{"compound": "PtTa4C4Sn", "space_group": "P3m1", "method": "r2SCAN meta-GGA", "cell volume [Å³]": 158.5, "number of atoms in the cell": 10, "volume per atom [Å³]": 15.85}
{"compound": "rock-salt SnS", "method": "GGA-PBE", "volume of the unit cell [Å³]": 198.9, "number of atoms in the cell": 8}
{"compound": "trigonal V4Cr3Ru2", "space_group": "P-3m1, #164", "method": "r2SCAN meta-GGA", "cell volume (Z = 1) [Å³]": 118.7}
{"compound": "tetragonal Be2CdPbSe4", "space_group": "I-4, #82", "method": "GGA-PBEsol", "volume of the unit cell (Z = 2) [Å³]": 372.0}
{"compound": "orthorhombic Ti2MoAl3", "space_group": "Cmmm, #65", "method": "GGA-PBEsol", "conventional cell volume [Å³]": 184.3, "number of atoms in the cell": 12}
{"compound": "monoclinic Pd4Cu3InSn", "space_group": "Cm, #8", "method": "GGA-PBEsol", "volume of the conventional unit cell (Z = 2) [Å³]": 264.1}
{"compound": "Ti3Ge5As", "space_group": "C2", "method": "GGA-PBEsol", "unit cell volume [Å³]": 278.0, "number of formula units Z": 2}
{"compound": "tetragonal LaNb4O6", "space_group": "P4/mmm, #123", "method": "r2SCAN meta-GGA", "conventional cell volume (Z = 1) [Å³]": 139.8}
{"compound": "tetragonal LiEu2Ge2", "space_group": "P4/mbm, #127", "method": "PBE+U", "conventional cell volume [Å³]": 273.0, "number of formula units Z": 2}
{"compound": "rhombohedral YMgAuO3", "space_group": "R-3m, #166", "method": "r2SCAN meta-GGA", "volume of the unit cell (hexagonal axes, Z = 6) [Å³]": 532.4, "volume per atom [Å³]": 14.79}
{"compound": "trigonal EuGeN2", "space_group": "P3m1, #156", "method": "SCAN", "unit cell volume [Å³]": 62.36, "number of formula units Z": 1, "volume per atom [Å³]": 15.59}
{"compound": "Sr2InTaO6", "space_group": "P21/c", "method": "GGA-PBE", "unit cell volume (Z = 2) [Å³]": 275.6}
{"compound": "rhombohedral Nb4WC5", "space_group": "R-3m, #166", "method": "MACE-MPA-0 (machine-learned potential)", "unit cell volume (hexagonal axes) [Å³]": 336.3, "number of atoms in the cell": 30}
{"compound": "cubic VZn3", "space_group": "Pm-3m, #221", "method": "SevenNet-0 (machine-learned potential)", "volume of the conventional unit cell [Å³]": 56.33, "number of formula units Z": 1}
{"compound": "monoclinic In4PbGe3Te4", "space_group": "Pm, #6", "method": "HSE06+D3(BJ)", "unit-cell volume (Z = 1) [Å³]": 372.7, "volume per atom [Å³]": 31.06}
{"compound": "tetragonal HfZr3S8", "space_group": "P-4m2, #115", "method": "MACE-MPA-0 (machine-learned potential)", "volume of the unit cell [Å³]": 251.1, "number of formula units Z": 1}